Computed values

formula; space group; functional; result
AlVO3; R32; hybrid DFT (HSE06); unit cell volume (hexagonal axes, Z = 24) 1115 Å³
Mo3AsP2; P-62c; SCAN+rVV10; "unit cell volume 177.1 Å³; number of atoms in the cell 12; volume per atom 14.76 Å³"
In5P4As; R3m; GFN1-xTB (tight binding); "unit cell volume (hexagonal axes) 806.0 Å³; number of formula units Z 3"
CuAlMo2O8; P2; PET-MAD-S 1.6 (machine-learned potential); "unit cell volume 123.0 Å³; number of atoms in the cell 12"
Sr3Te2S; P-3m1; r2SCAN+rVV10; "unit cell volume 201.1 Å³; number of formula units Z 1"
ferroelectric LiTaO3; R3c; DFT (PBE); unit cell volume (hexagonal axes, 30 atoms) 325.6 Å³
SrNbNO2; I4cm; r2SCAN+rVV10; "unit cell volume (Z = 4) 265.0 Å³; volume per atom 13.25 Å³"
NaCuInS3; Imm2; DFT (PBE); unit cell volume (12 atoms) 243.3 Å³